When LiCl5 (No. 8) is calculated with r2SCAN+rVV10, the unit cell volume is 292.3 Å³ and the number of formula units Z is 2.
We ran r²SCAN on La4Zn5P (No. 71) and found that its volume of the unit cell is 495.0 Å³, its number of atoms in the cell is 20 and its volume per atom is 24.75 Å³.